crystal; space group; method; result
monoclinic CdClI; P2/m; PBEsol+D3; conventional cell volume (6 atoms) 166.8 Å³
monoclinic Cu2ZnSiS2Se2; C2; MACE-MPA-0 (machine-learned potential); "unit cell volume 322.0 Å³; number of atoms in the cell 16"